DFT results

crystal  symmetry  theory  remark  result
tetragonal Mg2La2Pd  I4/mmm  vdW-DF-C09  -  volume of the unit cell 262.5 Å³; number of atoms in the cell 10
monoclinic In2Ge2ScGaTe6  C2  DFT (r2SCAN)  -  volume of the unit cell 690.6 Å³; number of formula units Z 2
rhombohedral AlTi4N5  R3m  DFT (r2SCAN)  -  volume of the unit cell (hexagonal axes) 1163 Å³; number of formula units Z 12
rhombohedral HfSeH2  R3m  optB88-vdW  -  volume of the unit cell (hexagonal axes) 144.8 Å³; number of atoms in the cell 12
tetragonal Li2V8Au3H7  I-4m2  DFT-PBEsol  -  volume of the unit cell (40 atoms) 394.0 Å³
trigonal NbWS2Se2  P3m1  GFN1-xTB (tight binding)  doubtful: it relaxed to a cell whose proportions differ from the given one's by over 8%  volume of the unit cell 207.5 Å³; number of formula units Z 2; volume per atom 17.29 Å³
GaTiTaO6  P42nm  DFT (r2SCAN)  -  volume of the unit cell (Z = 2) 193.9 Å³
trigonal Cd6SSe5  P3m1  DFT-PBEsol  -  volume of the unit cell (Z = 1) 330.5 Å³; volume per atom 27.54 Å³
CsCl-type TiZn  -  DFT (r2SCAN)  -  volume of the unit cell (2 atoms) 30.52 Å³
Zr2SSe2Te  Pm  vdW-DF3-opt2  -  volume of the unit cell 156.2 Å³; number of formula units Z 1
orthorhombic Zr2AuZn  Pmm2  DFT (r2SCAN)  -  volume of the unit cell (Z = 1) 76.15 Å³
KCuS  I4/mmm  r2SCAN+rVV10  -  volume of the unit cell 701.5 Å³; number of atoms in the cell 24; volume per atom 29.23 Å³